Simulation summary

Ca2Hf7O16 [R-3, no. 148], temperature: 300, grain: 20, mass of: Ca, mass: 87.6; Boltzmann equation in r2SCAN, with Ca's mass set to 87.6; mean lattice thermal conductivity in grains of 20 nm at 300 K by the Boltzmann equation in r2SCAN, with one element's mass changed 2.11 W/(m K)